Simulation summary

According to r2SCAN+SOC, ordered CdBeS0.5Te1.5 (P3m1) has a unit-cell volume of 211.9 Å³ and a number of atoms in the cell of 8. According to r²SCAN, cubic double perovskite TaYbBa2O6 has a unit cell volume of 592.4 Å³ and a number of formula units Z of 4. According to HSE06, Sn13C (I-4m2) has a volume of the unit cell of 895.5 Å³ and a number of atoms in the cell of 28. At the CHGNet 0.3.0 (machine-learned potential) level, Sr4FePtO8 (Cmmm) shows a volume of the unit cell (Z = 2) of 396.8 Å³. At the PBEsol level, GaAsO4 (I-4) shows a unit-cell volume (12 atoms) of 196.3 Å³ and a volume per atom of 16.36 Å³. At the WC level, ordered NiS0.5Se0.5 (Cmmm) shows a cell volume V (16 atoms) of 272.8 Å³. At the vdW-DF2 level, TaPtS2Te2 (P3m1) shows a cell volume of 158.7 Å³ and a number of atoms in the cell of 6. According to PBE, brookite TiO2 (Pbca) has a volume of the conventional unit cell (Z = 8) of 264.4 Å³. At the LDA level, Ga2PSb (Cm) shows a unit cell volume of 562.8 Å³ and a number of formula units Z of 6. According to HSE06, ZnBaOS (Pca21) has a volume of the unit cell of 344.4 Å³ and a number of formula units Z of 4. At the r²SCAN level, Sc5Mg4Al (P4/mmm) shows a cell volume V (Z = 1) of 223.9 Å³. At the PET-OMat-S (machine-learned potential) level, AgPt3 (Cmmm) shows a volume of the unit cell of 127.5 Å³ and a number of atoms in the cell of 8.